| Formula | Symmetry | Case | lab value | Theory | Remark | Surface energy σ [J/m^2] |
|---|---|---|---|---|---|---|
| SnGeO4 | Cmmm | (010) surface, 6.6 Å film | - | PBE+D3(BJ) | doubtful: it includes the strain energy of another functional's geometry | 1.1 |
| Al₅Zn₂(100) surface | C2/m | 14.1 Å thin film | - | DFT (PBE) | - | 0.7 |
| Rh₅ZrCsAs₂(001) surface | P4/mmm | differently terminated | - | DFT (PBE) | - | 0.5 |
| MgAu2Ga | P63/mmc | (10-12) surface | - | DFT (r2SCAN) | - | 1.0 |
| FeB-type TiSi(010) surface | - | 7.3 Å thin film | - | PET-OMat-S (machine-learned potential) | - | 1.9 |
| RuAs4 | P21/c | (010) surface, 7.6 Å film | - | DFT (PBE) | - | 1.1 |
| CuCaSb(001) surface | P4/nmm | - | - | DFT (r2SCAN) | - | 0.4 |
| ordered ZnS₀.₅Se₀.₅(10-10) surface | P6₃mc | 3.4 Å thin film | - | DFT (PBEsol) | doubtful: it includes the strain energy of another functional's geometry | 0.3 |
| ordered PtGe₀.₅Si₀.₅(100) surface | Pmma | 4.9 Å thin film | - | DFT (PBE) | doubtful: it includes the strain energy of another functional's geometry | 0.6 |
| AgPtBa₂(311) surface | Fm-3m | - | - | DFT (r2SCAN) | perhaps lowered by a distortion | 0.5 |
| PtV₃(100) surface | Pm-3m | - | - | DFT (PBE) | - | 2.5 |
| CaF2-type CoSi₂(111) surface | - | 9.3 Å thin film | - | DFT (PBE) | - | 1.5 |
| ordered NiGe₀.₅Si₀.₅(100) surface | Pmn2₁ | 10.2 Å thin film | - | MACE-MPA-0 (machine-learned potential) | - | 1.6 |
| cubic perovskite Rh₃ScB(111) surface | - | - | - | DFT (r2SCAN) | - | 2.3 |
| ordered In₀.₅Ga₀.₅Te(11-20) surface | R-3m | 6.4 Å thin film | - | BLYP | doubtful: it includes the strain energy of another functional's geometry | 0.0 |
| InGaSbBi(11-20) surface | R3m | 4.5 Å thin film | - | PET-MAD-S 1.6 (machine-learned potential) | - | 0.3 |
| AuLiO₂(10-1) surface | C2/m | - | - | r²SCAN+rVV10 | - | 0.5 |
| fcc Cu(110) surface | - | 7.5 Å thin film | Cu (Fm-3m): mean surface energy 1.72 J/m² (at melting point) | DFT (PBEsol) | - | 1.9 |
| Ga₃As₂Sb(010) surface | Imm2 | 12.3 Å thin film | - | DFT (PBEsol) | - | 0.7 |
| LiCe2N3 | Immm | (103) surface | - | r²SCAN+rVV10 | - | 0.8 |
| MnP-type VAs(001) surface | - | 12.5 Å thin film | - | DFT (PBE) | - | 1.7 |
| GeSc₂Se₂Te₂(010) surface | Imm2 | 14.2 Å thin film | - | PET-OMat-S (machine-learned potential) | - | 0.2 |
| CdNa(010) surface | Pmmn | 13.1 Å thin film | - | PBE+D2 | doubtful: it includes the strain energy of another functional's geometry | 0.8 |
| ordered Mg₀.₅Zn₀.₅Se(11-20) surface | P3m1 | 8.2 Å thin film | - | PET-OMat-S+D3(BJ) (machine-learned potential) | - | 0.5 |
| ordered Ga₀.₅Al₀.₅P(11-20) surface | P3m1 | 3.9 Å thin film | - | DFT (PBEsol) | doubtful: it includes the strain energy of another functional's geometry | 0.8 |
| WTi(100) surface | Cmmm | 9.4 Å thin film | - | DFT (PBEsol) | - | 2.9 |
| ordered Mg₀.₈Zn₀.₂S(100) surface | C2/m | 15.9 Å thin film | - | PET-MAD-S 1.6 (machine-learned potential) | - | 1.3 |
| AgGaO2 | I-42d | (110) surface, 3.6 Å film | - | MACE-MPA-0 (machine-learned potential) | - | 0.5 |
| YSn2 | Cmcm | (021) surface | - | DFT (PBE) | - | 0.8 |
| alpha-BiLi(110) surface | - | 9.4 Å thin film | - | optB86b-vdW | doubtful: it includes the strain energy of another functional's geometry | 0.6 |
| ordered In₀.₅Al₀.₅P₀.₅As₀.₅(11-20) surface | R3m | 8.2 Å thin film | - | DFT (PBE) | - | 0.5 |
| AlRhAcSi₂(112) surface | I4mm | - | - | DFT (r2SCAN) | - | 1.2 |